Crystal, Space group, System, Functional, Remark, Result
Yb₅Pt₃, "P6₃/mcm, No. 193", -, r²SCAN, -, first-neighbor distance r(Yb–Pt) 2.86 Å
CdGaON, "Pca2₁, No. 29", carbon substitutional on nitrogen, HSE06, -, trap level E_t − E_v (+1/0) 0.44 eV; trap depth E_c − E_t (+1/0) 1.21 eV; trap level E_t − E_v (0/−1) 1.20 eV; trap depth E_c − E_t (0/−1) 0.45 eV
TiTaMo₄, "Cmmm, No. 65", "neutral tantalum antisite on the titanium site, 36-site supercell", r²SCAN, -, average DOS within approximately ±0.4 eV of the Fermi level 0.577 states/eV per atom
La₁₀Ge₄N₃, "I4/mmm, No. 139", -, r²SCAN, -, CIE L* 73; CIELAB a* -2; colour coordinate b* 3; metric chroma C*_ab 3
C₁₄H₈CuF₄N₄O₄, "P1̄, No. 2", -, r2SCAN+rVV10, -, magnetic moment at the Cu site 0.66 μB
"Fm3̄m Co₂MnSi(110) on top of Fm3̄m CdF₂(110), fit 2", -, -, r2SCAN+rVV10, this method failed a lab check: work of separation, interface separation energy 1.36 J/m²
CuPt-ordered In2AsP, R3m, interstitial H, HSE06, -, trap level E_t − E_v (+1/0) 0.83 eV; trap depth E_c − E_t (+1/0) 0.00 eV
Zr₂Pd₉Au, "P4/mmm, No. 123", -, r²SCAN, -, 4d-projected local density of states at the Fermi level per eV per zirconium atom 0.23; 4d-projected local density of states at the Fermi level per eV per palladium atom 0.22; 5d-projected local density of states at the Fermi level per eV per gold atom 0.17
Cs₄FeSbCl₁₂, "P4/mmm, No. 123", -, r2SCAN+U+rVV10, -, elastic stiffness constant C11 28.3 GPa; elastic stiffness constant C12 6.8 GPa; elastic stiffness constant C13 10.6 GPa; elastic stiffness constant C33 20.3 GPa; elastic stiffness constant C44 10.0 GPa; elastic stiffness constant C66 6.4 GPa
CsRb₂CrF₆, "P1̄, No. 2", -, r2SCAN+U, -, formation energy from the elements -3.1 eV atom⁻¹
Hf₂FeGe₂, "C2/m, No. 12", -, r²SCAN, -, electronic density of states at the Fermi level N(E_F) 0.40 per eV per atom
NpF₃, "P6₃/mmc, No. 194", -, r²SCAN, -, magnetic moment at the Np site 3.50 μB
La₄Al₆O₁₅, "C2/c, No. 15", -, r²SCAN, -, highest LO frequency of the IR-active modes 919 cm⁻¹
TlAlPo₂, "I4/mcm, No. 140", -, HSE06, -, theoretical direct gap E_g^dir 0.58 eV; theoretical E_gap with SO coupling 0.15 eV; theoretical SOC-corrected minimum direct gap 0.33 eV
HfBi, "Cmcm, No. 63", -, r²SCAN, -, average volume per atom 25 Å³ per atom
Ag₆Zn₅Sn, "P2/m, No. 10", 119Sn Mössbauer effect, r²SCAN, -, "δ_IS (Sn, rel. to CaSnO₃ or SnO₂) 2.02 mm/s; quadrupole splitting ΔE_Q of Sn 0.46 mm/s; zz component of the Sn electric-field-gradient tensor in its principal axis system -5.48 ×10²¹ V/m²; η of the EFG at Sn 0.24"